r2SCAN run on FeB2 (Pnma, no. 62) finished: M_tot = 0.00 μB per formula unit
PBE+U run on VZnLiF6 (P4_2nm, no. 102) (remark: another spin order may be lower) finished: M_tot = 2.00 μB per formula unit
r2SCAN run on AlBiF6 (Fm-3m, no. 225) finished: M_tot = 0.00 μB per formula unit
r2SCAN run on Co2Cu3K8O10 (Cm, no. 8) (remark: another spin order may be lower) finished: M_tot = 6.99 μB per formula unit